LaFe3Ge2 (P63/mmc), neutral N interstitial, 36-atom cell by r2SCAN → maximum displacement of a host atom from its unrelaxed position 0.160 angstrom
Y4Ag (I4/mmm), neutral Ag interstitial, 25-atom cell by r2SCAN → maximum displacement of a host atom from its unrelaxed position 1.031 angstrom
triclinic Ga2ZnBa8 (#2), neutral native gallium interstitial, 33-atom cell by r2SCAN → maximum displacement of a host atom from its unrelaxed position 0.633 angstrom
triclinic ordered In0.4Al0.6P0.2As0.8 (#1), neutral native arsenic interstitial, 30-atom cell by PBEsol → maximum displacement of a host atom from its unrelaxed position 1.247 angstrom
trigonal Zn15Rh (#149), neutral hydrogen interstitial, 48-atom cell by r2SCAN → maximum displacement of a host atom from its unrelaxed position 0.127 angstrom